Calculated properties

Calculations on HgCuAgGeTe<sub>4</sub> in I-4, tetragonal (temperature: 300, mass of: Ge, mass: 300.0) with Boltzmann equation in r2SCAN, with Ge's mass set to 300 (remark: without scattering by electrons) yield a b-axis lattice thermal conductivity at 300 K (BTE, r2SCAN) with the atomic mass of one element changed of 1.40 W m-1 K-1 and a κ<sub>L</sub> along c at 300 K (r2SCAN BTE, mass of one atomic species changed) of 1.32 W m-1 K-1.